compound & symmetry & case & theory & remark & reciprocal of the direction-averaged inverse hole effective mass [m_0] \\
\hline
CsNaBr$_2$ & No. 129 & +1.5% biaxial strain in (001), no Poisson relaxation & optB88-vdW & doubtful & 1.415 \\